Formula, Space group, Case, Theory, CBM depth below vacuum [eV]
β-FeSO4, -, "(100) slab, terminated by a half-occupied layer of Fe, with 3 O beneath, from the bulk band edges", r²SCAN+U, 2.6
CdGeN2, I-42d, "(110) surface, 8.6 Å film", mTASK, 3.5
Zn2InGaO5, P63/mmc, "(11-20) surface, ending in Zn2InGaO5 over Zn2InGaO5, from the bulk band edges", HSE06, 4.0
Ba3P3N7, #13, "(010) slab, terminated by 2 Ba, with N beneath, from the bulk band edges", HSE06, -1.4
Be2GeSiAs4, #82, "(110) slab, BeGeAs2-terminated, with As beneath, from the bulk band edges", r2SCAN, 4.4
Lu3AlO6, R-3, "(10-11) surface, ending in half a plane of Lu over O, from the bulk band edges", r2SCAN, 0.3
HfSnO4, -, "(001) film, about 10 Å thick (on the ordered crystal's own axes)", rev-vdW-DF2, 4.7
Bi6MgNb3O18, P1, "(100) surface, ending in O over Bi, from the bulk band edges", r2SCAN, 6.0